DFT results

Compound, Space group, System, Method, Remark, Result
ordered Ga0.4Al0.6P0.4Sb0.6, R3m, -, r²SCAN+SOC, -, average volume per atom 25.4 Å^3/atom
BaAgZn2, R-3m, "(11-20) slab, 4.5 Å film", MACE-MPA-0 (machine-learned potential), -, surface energy 0.57 J/m^2
Cu2GaAl2, Pmmn, -, r²SCAN, -, second-order elastic constant C44 87.8 GPa; second-order elastic constant C55 91.0 GPa; second-order elastic constant C66 34.4 GPa
RaAgAmSe3, Cmcm, -, r²SCAN+rVV10, -, number of electrons in occupied 4d states per Ag atom 9.8; occupied Ag 4d band center relative to the Fermi level -4.19 eV; number of electrons in occupied 6d states per Am atom 2.1; number of electrons in occupied 5f states per Am atom 6.5; occupied Am 5f band center relative to the Fermi level -0.78 eV; number of electrons in occupied 4p states per Se atom 4.8
NiRuSbO6, P-31c, at 600 K, r²SCAN+U, -, κ_L ∥ a (within one 100 nm grain) 4.1 W/m-K; intragranular κ_lat along the b axis (grain size 100 nm) 4.1 W/m-K; lattice thermal conductivity κ_L of an individual 100 nm crystallite along the c axis 2.9 W/m-K
ordered K0.5Rb0.5IO3, Pm, -, HSE06, -, minimum optical phonon frequency ω_min at the Γ point (imaginary modes negative) -48.29 cm⁻¹
InAsSe3, Cmc21, holes, r²SCAN + SOC, "The undoped crystal's own electrons and holes change the coefficient by 10 μV/K or more up to 10¹⁸ per cm³ at 900 K, and the second set's often at heavier doping and lower temperature too. Those values hang on the gap, and on giving electrons and holes the same relaxation time. r2SCAN usually makes a gap too narrow. HSE06 gives these bands a gap of 1.12 eV", (PF/τ)_max (300 K) 19 ×10¹⁰ W/(m K² s); (PF/τ)_max (600 K) 40 ×10¹⁰ W/(m K² s); (PF/τ)_max (900 K) 53 ×10¹⁰ W/(m K² s)
Cu2ZrSe2S, C2/m, positive charge carriers (holes), r²SCAN + SOC, "The undoped crystal's own electrons and holes change the coefficient by 10 μV/K or more up to 10¹⁸ per cm³ at 600 K and up to 10¹⁹ at 900 K, and the second set's often at heavier doping and lower temperature too. Those values hang on the gap, and on giving electrons and holes the same relaxation time. r2SCAN usually makes a gap too narrow", "Seebeck coefficient (1e+18 cm⁻³ doping, 600 K) 542 uV/K; Seebeck coefficient (1e+19 cm⁻³ doping, 600 K) 436 uV/K; Seebeck coefficient (1e+20 cm⁻³ doping, 600 K) 254 uV/K; Seebeck coefficient (1e+21 cm⁻³ doping, 600 K) 119 uV/K"
Cu2CdSiSe2Te2, Fmm2, on the lattice of Cu2ZnSiSe2Te2, r²SCAN, -, theoretical direct band gap 0.737 eV
cryolite-type Na3CuF6, P21/c, -, r²SCAN, -, energy above the ground-state hull 0.0 meV/atom; E_coh 3.77 eV per atom; density ρ 3.43 g/cm³
Al3BP3Sb, P3m1, -, BLYP, -, average volume per atom 21.9 Å^3/atom
Si2H8N2, P21/c, at 2 GPa, MACE-MPA-0+D3(BJ) (machine-learned potential), -, average volume per atom 9.5 Å^3/atom
K2WBr4F2, C2/m, -, HSE06, -, maximum absolute site-projected moment within W spheres 0.84 Bohr magnetons
PdCuSi, P4/nmm, -, r²SCAN, -, distance between the nearest palladium and silicon atoms 2.38 Å; distance between the nearest copper and silicon atoms 2.43 Å
SrIn2P2, P63/mmc, -, "r²SCANh, of the electrons alone, at long wavelengths", -, birefringence δ 0.089; index of refraction (n) 3.070
BaPtGa2, Cmcm, -, r²SCAN, -, average volume per atom 23.8 Å^3/atom
Y3PtAl3Ge2, P-62m, "neutral O interstitial, 27-atom cell", HSE06, -, DOS within ~0.4 eV of E_F 0.311 states/eV per atom
YIr4In, F-43m, -, r²SCAN, -, R at λ = 450 nm 58 %; R at λ = 550 nm 72 %; R at λ = 633 nm 71 %; R at λ = 650 nm 69 %
P4/nmm SrHCl(001) on I4/mmm Rb2HgO2(001), -, -, r²SCAN+rVV10, -, work of separation 0.203 J/m^2; closest atomic contact across the interface 3.34 Å; interface dipole 0.620 eV
Mg2V2O7, P-1, -, PBEsol, -, minimum optical phonon frequency ω_min at the Γ point (imaginary modes negative) 66.56 cm⁻¹; ε_∞ (isotropic average) 4.049; mean long-wavelength refractive index 2.012
ordered Ga0.5Al0.5N, P4/nmm, -, r²SCAN, -, minimum optical phonon frequency ω_min at the Γ point (imaginary modes negative) 162.8 cm⁻¹; Tr(κ_L)/3 at 300 K 20.35 W/m-K; phonon thermal conductivity perpendicular to the c-axis at 300 K 22.30 W/m-K; c-axis lattice thermal conductivity at 300 K 16.46 W/m-K; isotropic average of the lattice thermal conductivity tensor at 300 K in the absence of isotopic disorder 20.47 W/m-K
BaTe4O9, C2/c, -, r²SCAN + SOC, -, spin splitting of the valence band 0.00 meV; α (VB spin splitting) 0.00 eV Å; conduction-band spin splitting Δ_c 0.00 meV; conduction-band spin-splitting constant α 0.00 eV Å
La2GeAt2, P-3m1, -, r²SCAN shifted to the HSE06 gap + SOC, -, n_⊥c (λ = 589 nm) 2.16; refractive index n in the crystallographic c direction at λ = 589 nm 2.94
amorphous Hf77Al15Zr8 oxynitride with 42% N, -, -, r²SCAN+rVV10, a learned potential made the glass, density ρ 8.95 g/cm³